DFT results

r²SCAN predicts that NaTaW2Si6N12 (P63/mcm) has a unit cell volume of 494.1 Å³, a number of atoms in the cell of 44 and a volume per atom of 11.23 Å³.
PBE+D3(BJ) gives PtS₂ (#164) a unit-cell volume of 51.77 Å³, a number of formula units Z of 1 and a volume per atom of 17.26 Å³.
DFT-LDA predicts that AlSc₂YN₄ (#47) has a unit-cell volume (8 atoms) of 88.68 Å³.
rVV10 gives CBr₂Te₄ (#33) a volume of the conventional unit cell (Z = 4) of 911.8 Å³.
GFN1-xTB (tight binding) predicts that CdPb₃Te₄ (#74) has a volume of the conventional unit cell (Z = 4) of 955.4 Å³.
AM05 predicts that AgPdZr (#107) has a unit cell volume (Z = 2) of 104.8 Å³.
HSE gives PtSrSb (#194) a volume of the unit cell (6 atoms) of 164.2 Å³.
r2SCAN+rVV10 predicts that ScNdSb (#139) has a volume of the unit cell (12 atoms) of 326.6 Å³.